Computed values

Formula  Symmetry  Theory  Result
Hf<sub>2</sub>ZrTiTe<sub>8</sub>  P2/m, #10  PBE+D3(BJ)  volume of the conventional unit cell 329.8 Å³; number of formula units Z 1
NbMoTi<sub>2</sub>O<sub>8</sub>  C222, #21  PET-OMat-S (machine-learned potential)  volume of the conventional unit cell 309.4 Å³; number of atoms in the cell 24; volume per atom 12.89 Å³